Computed values

Within r2SCAN+rVV10, YReB2 in Pnma is found to have a conventional cell volume (16 atoms) of 201.0 Å³. Within r2SCAN+rVV10, CsAuF3 in I4/mcm is found to have a conventional cell volume of 382.0 Å³, a number of atoms in the cell of 20 and a volume per atom of 19.10 Å³. In3GaAl2N4P2 in C2 was studied in SevenNet-l3i5 (machine-learned potential), where its conventional cell volume equals 390.0 Å³ and its number of formula units Z equals 2. Within PBE0, Fr2PBr5 in I4mm is found to have a cell volume V (Z = 2) of 678.5 Å³.